Task: estimate the DFT-r2SCAN result for LaGdNi2 (Amm2).
Answer: total spin moment 7.46 μB/formula unit

Task: estimate the DFT-PBEsol result for Mn₃NP (Cmcm) (remark: another spin order may be lower).
Answer: net magnetic moment 5.48 μB/formula unit

Q: What does DFT-PBE give for MnFeNi2 (Pmmm) (remark: another spin order may be lower)?
A: The total magnetic moment is 7.43 μB per formula unit.

Q: What does DFT-r2SCAN give for Rh2In11 (Pm)?
A: The magnetic moment is 0.00 μB per formula unit.

Task: estimate the r2SCAN+rVV10 result for NaBP₂O₇ (P2/c).
Answer: total magnetic moment 0.00 μB per formula unit

Task: estimate the r2SCAN+U+rVV10 result for MnF₆ (P1̄).
Answer: net moment per formula unit 1.00 μB

Task: estimate the PBE+U result for Ba5SrMn6O18 (P-6m2).
Answer: total magnetic moment per formula unit 0.00 μB

Task: estimate the DFT-r2SCAN result for ThMgGe (Pnma).
Answer: net magnetic moment per formula unit 0.00 μB

Q: What does DFT-r2SCAN give for RaHCl (P4/nmm)?
A: The total spin moment per formula unit is 0.00 μB.

Task: estimate the r2SCAN+U result for Li₆MgNiCr₆O₁₄ (R3̄) (remark: the magnetic order is undecided).
Answer: magnetic moment 2.00 μB per formula unit

Task: estimate the DFT-r2SCAN result for Y₂AsN₃ (Cm).
Answer: total magnetic moment 0.00 μB/formula unit

Task: estimate the DFT-r2SCAN result for Y2CoZn3 (Cm).
Answer: total magnetic moment 0.00 μB per formula unit

Q: What does DFT-r2SCAN give for BeCO3 (I41/acd)?
A: The magnetic moment is 0.00 μB per formula unit.

Task: estimate the DFT-PBE result for BaTe2 (Pa-3).
Answer: total spin moment 0.00 μB/formula unit

Q: What does DFT-PBEsol give for HfTi₂VS₈ (P2/m) (remark: another spin order may be lower)?
A: The net moment is 0.83 μB per formula unit.

Q: What does r2SCAN+D4 give for niobium oxide dibromide (Imm2)?
A: The net magnetic moment is 0.00 μB/formula unit.

Task: estimate the DFT-r2SCAN result for Hf3N4 (Pbam).
Answer: net magnetic moment 0.00 μB/formula unit

Task: estimate the r2SCAN+rVV10 result for CsAuUTe3 (Cmcm).
Answer: magnetic moment 0.00 μB per formula unit

Task: estimate the r2SCAN+rVV10 result for Rb3H2(OH) (P2/m).
Answer: net magnetic moment per formula unit 0.00 μB

Q: What does DFT-r2SCAN give for Sc₂Mn₃Ir (C2/m)?
A: The total magnetic moment is 2.34 μB per formula unit.

Q: What does HSEsol give for B2 MnRh (remark: other calculations of this phase find no net moment)?
A: The magnetic moment is 4.65 μB per formula unit.

Q: What does r2SCAN+SOC give for LiCrSe₂ (R3̄m) (remark: other calculations of this phase find no net moment)?
A: The net moment is 3.00 μB per formula unit.

Q: What does vdW-DF-C09 give for Cu3Mn (R-3m) (remark: not the ground state)?
A: The net moment is 3.73 μB per formula unit.

Q: What does optB88-vdW give for NaLaRu2O6 (I-42m) (remark: another spin order may be lower)?
A: The total spin moment per formula unit is 3.38 μB.

Q: What does DFT-r2SCAN give for SrNiO₂ (Cmcm)?
A: The total spin moment per formula unit is 0.00 μB.

Q: What does DFT-r2SCAN give for RbSb₂F₇ (P2₁/m)?
A: The net magnetic moment is 0.00 μB per formula unit.

Task: estimate the r2SCAN+rVV10 result for Ce6RuTe2 (P-62m) (remark: the magnetic order is undecided).
Answer: total magnetic moment per formula unit 0.00 μB

Q: What does DFT-r2SCAN give for Y₆SbO₁₂ (R3̄)?
A: The total spin moment is 1.00 μB/formula unit.

Q: What does DFT-PBEsol give for MnFe₄B₂P (I4/mcm)?
A: The magnetic moment is 8.16 μB/formula unit.

Task: estimate the MS0 result for Mn2Fe4SiGe (P4/mmm) (remark: another spin order may be lower).
Answer: total magnetic moment per formula unit 6.0 μB

Task: estimate the r2SCAN+U result for BeCr₂F₇ (C2/c).
Answer: net moment per formula unit 7.0 μB

Task: estimate the DFT-HSE06 result for bismuth orthoborate (Cc).
Answer: total spin moment 0.00 μB per formula unit